Calculated properties

| Compound | Space group | Theory | Volume [Å³/atom] |
|---|---|---|---|
| CaNiF5 | Immm | DFT (r2SCAN) | 14 |
| Ga1 In1 S1 Se1 | Pm, No. 6 | r²SCAN+D3(BJ) | 25 |
| Co2 Hf1 Si2 | Fmmm, No. 69 | r²SCAN+rVV10 | 13 |
| C12H16N2OS | P-1, No. 2 | r²SCAN+rVV10 | 9 |